Calculated properties

cubic VCr4CuSe8 in F-43m was studied in DFT (r2SCAN), where its energy span of the magnon dispersion equals 202 meV.